With r2SCAN meta-GGA, we obtain for NbEuN2 (Fd-3m) a volume of the unit cell (64 atoms) of 819.8 Å³. Calculations on UCdLi2Cl8 (P2/m) with r2SCAN+U yield a volume of the unit cell (12 atoms) of 300.0 Å³. Calculations on Ag4NiPt5 (P4/mmm) with BEEF-vdW yield a volume of the unit cell (10 atoms) of 163.7 Å³. Calculations on CrBaPO6 (P312) with DFT (PBEsol) yield a volume of the unit cell of 113.4 Å³ and a number of atoms in the cell of 9.